compound	symmetry	theory	result
ordered Hf0.5Zr0.5CuSi2	P4mm, #99	DFT (PBEsol)	volume of the conventional unit cell (8 atoms) 119.9 Å³; volume per atom 14.99 Å³
Sc4SbTe3	P2/c	DFT (PBEsol)	volume of the conventional unit cell 392.8 Å³; number of atoms in the cell 16; volume per atom 24.55 Å³